DFT results

We ran r2SCAN on Mg₂ZnBN₃ (No. 194) and found that its mean phonon frequency (Mg) is 321 cm-1, its mean phonon frequency (Zn) is 179 cm-1, its mean phonon frequency (B) is 780 cm-1 and its mean phonon frequency (N) is 550 cm-1. When HfRhZn2 (Pmmn) is calculated with r2SCAN, the interband ε2 (0.5 eV) is 18, the interband ε2 (0.75 eV) is 12, the interband ε2 (1 eV) is 15, the interband ε2 (1.25 eV) is 19, the interband ε2 (1.5 eV) is 29 and the interband ε2 (2 eV) is 22. When hafnium monosilicide (HfSi) (No. 225) is calculated with PBEsol, the longitudinal speed of sound in a polycrystal is 4.548 km/s, the transverse speed of sound in a polycrystal is 2.250 km/s and the elastic Debye temperature is 283.3 K. When CsAgBr₂ (No. 129) is calculated with r²SCAN+rVV10, the mean electron mass is 0.30 m_e. We ran r2SCAN on La₃Rh₇Cu₂ (No. 166) (remark: metallic, and in good metals electrons carry most of the heat) and found that its bulk over shear modulus is 3.54, its longitudinal sound speed is 4.57 km/s, its transverse sound speed is 2.07 km/s, its mean sound speed is 2.34 km/s, its Debye temperature is 267 K and its minimum lattice thermal conductivity is 0.72 W/(m K). When NaCe₂Se₄ (No. 122) is calculated with HSE06, the sizes of the largest moments within atomic spheres (Ce) is 0.89 μB and the sizes of the largest moments within atomic spheres (Se) is 0.12 μB. We ran HSE06 + SOC on holes in the valence band of ordered Mg₀.₅Cd₀.₅Te (No. 26) and found that its Seebeck coefficient at 600 K (doping 1e+18 per cm³) is 602 μV/K, its Seebeck coefficient at 600 K (doping 1e+19 per cm³) is 405 μV/K, its Seebeck coefficient at 600 K (doping 1e+20 per cm³) is 216 μV/K and its Seebeck coefficient at 600 K (doping 1e+21 per cm³) is 69 μV/K. We ran r2SCAN on LuY15O24 (C2) and found that its mean phonon frequency (Lu) is 139 cm-1, its mean phonon frequency (Y) is 199 cm-1 and its mean phonon frequency (O) is 403 cm-1.